DFT results

* SrAg2 (Imma), (110) face, d_slab = 10.1 Å: DFT (PBE) electron work function 2.59 eV
* W2ReMoO8, isolated sheet: rev-vdW-DF2 electron work function 5.13 eV
* CaSb2 (Cmcm), (100) face, d_slab = 6.8 Å: DFT (r2SCAN) electron work function 3.76 eV
* CaPtZnSi2 (I4mm), (110) face: DFT (r2SCAN) electron work function 3.67 eV